SiIBr2 (C2/m, no. 12) by r2SCAN+D4 → magnetic moment 0.00 μB per formula unit
Ba4CoO5 (R-3m, no. 166) by r2SCAN+U → total spin moment per formula unit 0.00 μB
RbFe(O2)(S2O6) (P2/m, no. 10) by r2SCAN+U → net moment per formula unit 0.00 μB
Mn2Fe3Co2 (Cm, no. 8) by N12 (remark: another spin order may be lower) → total spin moment per formula unit 11.76 μB